Simulation summary

At the LDA level, ZrVRu₂ [P4/mmm, No. 123] shows a conventional cell volume (4 atoms) of 59.19 Å³ and a volume per atom of 14.80 Å³.